Computed values

r²SCAN+rVV10 run on CsLiPuTe3 in Cmcm finished: distance to the next valence band of its spin = 0.00 eV
r²SCAN+rVV10 run on OsNa₃Cl₈ in C222, no. 21 finished: distance to the next valence band of its spin = 0.00 eV
r²SCAN+rVV10 run on NpTl₂O₂Cl₄ in C2/m, no. 12 finished: distance to the next valence band of its spin = 0.39 eV, distance to the valence top of the other spin = 0.31 eV
r²SCAN+U run on FeP₃O₁₁ in C2/c, no. 15 finished: distance to the next valence band of its spin = 0.00 eV
r²SCAN+rVV10 run on CsCuPS4 in I4/mcm finished: distance to the next valence band of its spin = 0.00 eV
r²SCAN+U run on NiLa₄LiO₈ in Cmmm, no. 65 finished: distance to the next valence band of its spin = 0.03 eV
r²SCAN+rVV10 run on EuBrCl in Pnma finished: distance to the next valence band of its spin = 0.00 eV
r²SCAN+U run on CrSO₄ in Cmcm, no. 63 finished: distance to the next valence band of its spin = 0.00 eV